{"compound": "Ca3Ga3TaSi2O14", "space_group": "P321", "system": "(10-10) surface, ending in O over Ca, from the bulk band edges", "method": "HSE", "surface electron affinity [eV]": 2.91}
{"compound": "MgW₄O₁₂", "space_group": "P4̄2m", "method": "r2SCAN+U", "principal component of the electric field gradient at the magnesium site [×10²¹ V/m²]": -1.84, "magnesium electric field gradient (EFG) asymmetry parameter": 0.00, "magnitude of the Mg quadrupole coupling constant [MHz]": 8.85, "maximum magnesium nuclear quadrupole resonance (NQR) frequency [MHz]": 2.66, "principal component of the electric field gradient at the tungsten site [×10²¹ V/m²]": 16.1, "tungsten electric field gradient (EFG) asymmetry parameter": 0.08}